Within DFT-LDA, MgPd3O6 (space group #65) (remark: doubtful: the gap is so narrow that the bands may be inverted) is found to have a CBM effective mass of 1.11 m_e.
Ag2CeRb2S4 (space group #12) was studied in r2SCAN+rVV10, where its CBM effective mass equals 23.00 m_e.
Within r²SCAN, Ta3ScCa3N8 (space group #166) is found to have a CBM effective mass of 0.30 m_e.
Within r²SCAN, K2N3Br (space group #127) is found to have a CBM effective mass of 0.77 m_e.
Within r²SCAN, HfGeO4 (space group #119) is found to have a CBM effective mass of 0.50 m_e.
NaAsTe2 (space group #5) was studied in r2SCAN+rVV10, where its CBM effective mass equals 0.29 m_e.
TiCr7O12 (space group #1) was studied in r2SCAN+U, where its CBM effective mass equals 3.30 m_e.
Within r²SCAN, MgAs4O8 (space group #2) is found to have a CBM effective mass of 0.93 m_e.